Computed values

We ran WC on L12 Ni₃Fe and found that its net moment per formula unit is 4.77 μB.
When pyrite-type MnSe2 (Pa-3) is calculated with PBE+U (remark: in its own antiferromagnetic order), the net moment per formula unit is 0.00 μB.
When 1T-NbTe₂ (P-3m1, trigonal) is calculated with r2SCAN+rVV10 (remark: the magnetic order is undecided), the net moment per formula unit is 0.00 μB.
We ran vdW-DF3-opt2 on EuO (Fm-3m, cubic) and found that its net moment per formula unit is 6.9 μB.
When FePdAs (P21/m) is calculated with r2SCAN, the net moment per formula unit is 0.00 μB.
When Y₆AgGe₂S₁₄ (P1, triclinic) is calculated with r2SCAN, the net moment per formula unit is 0.00 μB.
We ran r2SCAN+rVV10 on Co₂NiCu₃As₃ (P4/nmm, tetragonal) (remark: the magnetic order is undecided) and found that its net moment per formula unit is 0.25 μB.
When CoTi₃I₂ (P6₃mc, hexagonal) is calculated with r2SCAN, the net moment per formula unit is 1.00 μB.
When Ag5BiMnO6 (P-31c) is calculated with PBE+U, the net moment per formula unit is 0.00 μB.
When Ca(SCN)₂ (C2/c, monoclinic) is calculated with HSE06, the net moment per formula unit is 0.00 μB.
When Ca2Fe2O5 (P21/m) is calculated with r2SCAN+U, the net moment per formula unit is 0.00 μB.
We ran MS-PBEl on FeNi₂ (P-62m, hexagonal) (remark: another spin order may be lower) and found that its net moment per formula unit is 4.04 μB.
When Ba₄CrGeS₈ (Pmc2₁, orthorhombic) is calculated with r2SCAN (remark: the magnetic order is undecided), the net moment per formula unit is 2.00 μB.
We ran LDA on CoAu₅ (Cmmm, orthorhombic) (remark: not the ground state) and found that its net moment per formula unit is 1.57 μB.
When Mn₃Ga₄ (C2/m, monoclinic) is calculated with r2SCAN (remark: the magnetic order is undecided), the net moment per formula unit is 0.00 μB.
We ran r2SCAN on K₂V₄O₁₀(SeO₃) (P1, triclinic) and found that its net moment per formula unit is 0.00 μB.
We ran PBE on K2AgVSe4 (Fddd) and found that its net moment per formula unit is 0.00 μB.
When LaPtSb (P6₃mc, hexagonal) is calculated with PBE, the net moment per formula unit is 0.00 μB.
When CuAu-type TiHg is calculated with PBEsol (remark: the magnetic order is undecided), the net moment per formula unit is 0.55 μB.
When RbSeH (P4/nmm) is calculated with r2SCAN+rVV10, the net moment per formula unit is 0.00 μB.
We ran HSEsol on antifluorite Mg₂Si and found that its net moment per formula unit is 0.00 μB.
When YFeI (P-3m1) is calculated with r2SCAN+rVV10 (remark: the magnetic order is undecided), the net moment per formula unit is 1.17 μB.
We ran PBE on Cs₂NiO₂ (I4/mmm, tetragonal) (remark: other calculations of this phase find no net moment) and found that its net moment per formula unit is 2.0 μB.
When BaCu (P6₃/mmc, hexagonal) is calculated with r2SCAN, the net moment per formula unit is 0.00 μB.